First-principles data

When the (11-20) face of rubidium platinum carbide Rb2PtC2 in P-3m1 (Rb2PtC2-terminated, with Rb2PtC2 beneath, from the bulk band edges) is calculated with r2SCAN meta-GGA, the surface electron affinity χ is 1.3 eV. When the (510) face of copper titanium oxide CuTi2O5 in C2/c (terminated by 2 O (out of Ti2O4), with O, Ti2O (out of Ti2O4) and Ti2O4 beneath, from the bulk band edges) is calculated with HSE06 hybrid DFT, the surface electron affinity χ is 4.6 eV. When the (100) face of scandium carbide Sc4C3 in I-43d (terminated by half a plane of C, with 2 Sc beneath, from the bulk band edges) is calculated with HSE06 hybrid DFT, the surface electron affinity χ is 2.2 eV. We ran r2SCAN meta-GGA on a (010)-oriented NaSrBO3 surface in P2_1/c (Na-terminated, with O beneath, from the bulk band edges) and found that its surface electron affinity χ is -0.3 eV. When the (110) surface of Sr2GeN2 in Cmce (7.3 Å film) is calculated with HSE06 hybrid DFT, the surface electron affinity χ is 1.7 eV. We ran r2SCAN meta-GGA on the (110) surface of Mg2Ge3O8 in C2/m (ending in O over O and Mg, from the bulk band edges) and found that its surface electron affinity χ is 3.8 eV. We ran HSE06 hybrid DFT on a (0001)-oriented LaSb5O12 surface in R-3m (terminated by half a plane of La, with Sb beneath, from the bulk band edges) and found that its surface electron affinity χ is 2.0 eV. We ran HSE06 hybrid DFT on a (001)-oriented K4P2S6·4H2O surface in P2_1/c (terminated by 2 H, with SO and S beneath, from the bulk band edges) and found that its surface electron affinity χ is 1.5 eV. We ran r2SCAN meta-GGA on a (100)-oriented AgGeNbO5 surface in C2/c (O-terminated, with O and AgGeNbO beneath, from the bulk band edges) and found that its surface electron affinity χ is 3.7 eV. When the (110) face of calcium bismuth iron oxide Ca2BiFeO6 in C2/m (terminated by half a plane of Bi, with O beneath, from the bulk band edges) is calculated with r2SCAN+U, the surface electron affinity χ is 3.2 eV. When the (001) surface of MgCl2·H2O in Pnma (ending in H over O, from the bulk band edges) is calculated with r2SCAN+rVV10, the surface electron affinity χ is 0.7 eV. When a (010)-oriented Ga2Ge2O7 surface in C2/m (8.5 Å slab) is calculated with r2SCAN meta-GGA, the surface electron affinity χ is 4.8 eV.